Computed values

Si–C–N–H glass (60 at.% Si, 10 at.% C, 11 at.% N and 19 at.% H, 2.290 g/cm3)
functional: r²SCAN+rVV10
remark: a learned potential made the glass; the alloy has partly unmixed
harmonic cV at 100 K: 0.279 J/g·K
harmonic cV at 150 K: 0.452 J/g·K
harmonic cV at 200 K: 0.593 J/g·K
harmonic cV at 250 K: 0.704 J/g·K
harmonic cV at room temperature: 0.790 J/g·K
harmonic cV at 400 K: 0.910 J/g·K

Ti8O15 (P1)
functional: r²SCAN+U
electron effective mass m*: 5.20 m₀

MgIn4S7 (P-3m1, No. 164)
functional: r²SCAN+rVV10
principal EFG component Vzz at the Mg site: 0.174 ×10²¹ V/m²
EFG asymmetry parameter η at the Mg site: 0.00
unsigned quadrupole coupling constant (QCC) of Mg: 0.839 MHz
highest nuclear quadrupole resonance frequency of magnesium: 0.252 MHz

Zr4Co3Ga16 (P4/mmm, No. 123)
functional: r2SCAN
number of 4d electrons per zirconium atom in filled states: 3.2
occupied Zr 4d band centre relative to EF: -3.06 eV
number of 3d electrons per cobalt atom in filled states: 8.1
occupied Co 3d band centre relative to EF: -2.10 eV
number of 4s electrons per gallium atom in filled states: 1.0
occupied Ga 4s band centre relative to EF: -7.30 eV

TiNiZn (Cmcm, No. 63)
functional: r2SCAN
G: 54.9 GPa
elastic modulus (E): 147 GPa
Poisson's coefficient ν: 0.34
density ρ: 7.12 g/cm^3
bulk modulus (K): 154 GPa
elastic anisotropy (universal index): 2.3

RbK2Ni2F7 (I4/mmm, No. 139)
functional: r²SCAN+U shifted to the HSE06 gap
direct optical absorption onset E_onset at 1 μm⁻¹: 6.52 eV
calculated absorption onset energy minus bandgap: 0.25 eV
direct optical absorption onset E_onset at 10 μm⁻¹: 6.63 eV
direct optical absorption coefficient α at λ = 589 nm: 0.00 per μm
ideal PCE at 0.5 μm absorber thickness (direct transitions only): 0.0 %

delafossite CuFeO2 (R-3m)
functional: GW (G0W0 from r²SCAN)
Z factor at the valence band edge: 0.65
quasiparticle residue at the bottom of the conduction band: 0.61

MgSn2O5 (Cmcm, No. 63), H interstitial
functional: r²SCAN with HSE06 band edges
charge-state transition level (0/+) referenced to the VBM: 3.55 eV
charge-state transition level (0/+) under the CBM: 0.05 eV

Fr2Na3I5 (C2/m, No. 12)
functional: PBEsol
minimum atomic pair distance r_min: 3.091 Å

MgSO3 (P21/c, No. 14)
functional: r2SCAN
⟨V_Bader⟩(Mg): 5.1 Å3
⟨V_Bader⟩(S): 10.4 Å3
⟨V_Bader⟩(O): 14.9 Å3

Zn2SnSe4 (P-42m, No. 111)
functional: r²SCAN+rVV10
formation energy per atom: -0.63 eV per atom

Sr3O(CO4) (I4/mcm, No. 140), Y replacing Sr, 8h site at (0.18, 0.68, 0)
functional: r²SCAN with HSE06 band edges
emission linewidth at room temperature for hole capture by the 0 charge state: 0.66 eV

RhIrPt2 (R3m)
functional: r2SCAN
D(EF): 1.44 per eV per atom

Cs2SrPbBr6 (P4/mmm, No. 123)
functional: r²SCAN+rVV10
E_hull: 43 meV per atom
atomisation energy per atom: 3.40 eV per atom
density ρ: 4.20 g/cm^3
formation energy per atom including spin-orbit coupling: -1.824 eV per atom

Zr2Sn (Pnma)
functional: r2SCAN
shortest Zr–Sn distance: 3.00 Å

Zr4InGaN2 (P-6m2, No. 187)
functional: r2SCAN
shortest Zr–N distance: 2.27 Å
shortest Zr–Ga distance: 2.91 Å
shortest Zr–In distance: 3.12 Å

bcc W (110) covered by MnGa (101), fit 2
functional: r²SCAN+rVV10
ideal work of separation (W_sep): 4.04 J m⁻²
shortest interfacial contact distance: 2.59 Å
work function of MnGa minus that of W: -0.383 eV

BaZrSeS2 (P4/mmm)
functional: HSE06
calculated minimum vertical gap between the valence and conduction bands: 1.35 eV
calculated energy gap including spin-orbit interaction: 0.98 eV

Rb2Gd4Cu4S9 (C2/m, No. 12), calculated at 300 K
functional: r2SCAN
size of cubic forces relative to harmonic forces in per cent for classical thermal motion: 21
% of heat-carrying phonon scattering from 4ph processes: 22
coherences' conductivity κC as a percentage of total lattice thermal conductivity: 22

LaAuS2 (Pnnm, No. 58)
functional: HSE06
calculated minimum vertical gap between the valence and conduction bands: 2.36 eV
calculated energy gap including spin-orbit interaction: 2.06 eV
calculated direct band gap with SOC: 2.06 eV

AgCuIn2S4 (I-4, No. 82), (102) surface plane, top layer AgCuIn2S3, then S, from the bulk band edges
functional: HSE06
valence band maximum below the vacuum level: 6.07 eV

osarsite (OsAsS)
functional: r2SCAN
mean atomic volume: 16.4 Å3/atom

MgScCu2Ga2 (P-3m1, No. 164)
functional: RPA@r²SCAN
formation energy per atom: -0.38 eV per atom

CdPb3Te4 (Pmm2, No. 25), at the lattice parameters of CdHg3Te4
functional: PBEsol
near-Fermi-level density of states (DOS, window half-width ≈ 0.2 eV): 0.462 states/eV per atom